Calculated properties

r²SCAN gives Co3RhPt12 (P4/mmm) a Co-projected spin moment magnitude from a calculation with spin-orbit coupling of 2.29 μ_B, a Rh-projected spin moment magnitude from a calculation with spin-orbit coupling of 0.70 μ_B, a Pt-projected spin moment magnitude from a calculation with spin-orbit coupling of 0.30 μ_B and a total spin magnetic moment with spin-orbit coupling of 10.74 μB per formula unit.

r²SCAN predicts that HfCo4Al3 (P4/mmm) has a Co-projected spin moment magnitude from a calculation with spin-orbit coupling of 0.88 μ_B.

r²SCAN predicts that Pa2AsN2 (P-3m1) has a Pa-projected spin moment magnitude from a calculation with spin-orbit coupling of 0.23 μ_B and a total spin magnetic moment with spin-orbit coupling of 0.84 μB per formula unit.

r²SCAN gives TaVPt2 (Cmmm) a V-projected spin moment magnitude from a calculation with spin-orbit coupling of 1.60 μ_B.

r²SCAN predicts that Sr2MgIr2 (C2/c) has an Ir-projected spin moment magnitude from a calculation with spin-orbit coupling of 0.15 μ_B and a total spin magnetic moment with spin-orbit coupling of 0.32 μB per formula unit.

r²SCAN gives Cm4Si3S12 (R3c) a magnitude of the Cm spin magnetic moment with spin-orbit coupling of 6.57 μ_B.

r²SCAN gives MgV2Ir3 (P4/mmm) a V-projected spin moment magnitude from a calculation with spin-orbit coupling of 0.79 μ_B.

r²SCAN+U gives HfWO4 (Cmmm) a W-projected spin moment magnitude from a calculation with spin-orbit coupling of 0.92 μ_B.

r²SCAN+rVV10 predicts that K2U2VSe6 (C2/m) has a U-projected spin moment magnitude from a calculation with spin-orbit coupling of 1.97 μ_B, a V-projected spin moment magnitude from a calculation with spin-orbit coupling of 2.38 μ_B and a total spin magnetic moment with spin-orbit coupling of 6.78 μB per formula unit.

r²SCAN predicts that Nb2FePt9 (P4/mmm) has a Fe-projected spin moment magnitude from a calculation with spin-orbit coupling of 3.45 μ_B.

r²SCAN predicts that V14CrIr (Cmmm) has a Cr-projected spin moment magnitude from a calculation with spin-orbit coupling of 1.04 μ_B and a total spin magnetic moment with spin-orbit coupling of 0.68 μB per formula unit.

r²SCAN+U+rVV10 gives WBr2Cl2 (C2/m) a W-projected spin moment magnitude from a calculation with spin-orbit coupling of 1.17 μ_B.

r²SCAN+rVV10 gives LiSrPuBr6 (P-31c) a Pu-projected spin moment magnitude from a calculation with spin-orbit coupling of 4.64 μ_B and a total spin magnetic moment with spin-orbit coupling of 4.86 μB per formula unit.

r²SCAN predicts that Ra2LuAmO6 (Fm-3m) has an Am-projected spin moment magnitude from a calculation with spin-orbit coupling of 3.78 μ_B.

r²SCAN gives La2Ce3PuN6 (C2/m) a Ce-projected spin moment magnitude from a calculation with spin-orbit coupling of 0.45 μ_B and a Pu-projected spin moment magnitude from a calculation with spin-orbit coupling of 4.04 μ_B.

r²SCAN+rVV10 gives Rb4AcU3Te8 (R-3m) a U-projected spin moment magnitude from a calculation with spin-orbit coupling of 2.68 μ_B and a total spin magnetic moment with spin-orbit coupling of 8.68 μB per formula unit.

r²SCAN+U predicts that MnRhTeO6 (P-31c) has a Mn-projected spin moment magnitude from a calculation with spin-orbit coupling of 4.11 μ_B, a Rh-projected spin moment magnitude from a calculation with spin-orbit coupling of 0.30 μ_B and a total spin magnetic moment with spin-orbit coupling of 4.01 μB per formula unit.

r²SCAN+U predicts that CuNiPt2O6 (Cmmm) has a Cu-projected spin moment magnitude from a calculation with spin-orbit coupling of 0.69 μ_B.

r²SCAN+U predicts that NiWO(PO4)2 (Pnma) has a Ni-projected spin moment magnitude from a calculation with spin-orbit coupling of 1.71 μ_B and a total spin magnetic moment with spin-orbit coupling of 2.00 μB per formula unit.

r²SCAN predicts that CeHTe (P6_3/mmc) has a Ce-projected spin moment magnitude from a calculation with spin-orbit coupling of 0.93 μ_B.

r²SCAN+U gives TlUCl5 (C2/c) a U-projected spin moment magnitude from a calculation with spin-orbit coupling of 1.73 μ_B.

r²SCAN predicts that Ba4Bi3CuO12 (Im-3m) has a Cu-projected spin moment magnitude from a calculation with spin-orbit coupling of 0.42 μ_B and a total spin magnetic moment with spin-orbit coupling of 0.40 μB per formula unit.

r²SCAN+U+rVV10 gives TlMgMnCl6 (P-3) a Mn-projected spin moment magnitude from a calculation with spin-orbit coupling of 4.39 μ_B.

r²SCAN gives ScHf2Co4Ge4 (Immm) a Co-projected spin moment magnitude from a calculation with spin-orbit coupling of 0.95 μ_B.